Computed values

LaCuGe₃ [Cmmm] by DFT-r2SCAN => Cu quadrupolar coupling constant CQ (absolute value) 5.84 MHz, Cu NQR frequency ν_NQR (highest line) 2.92 MHz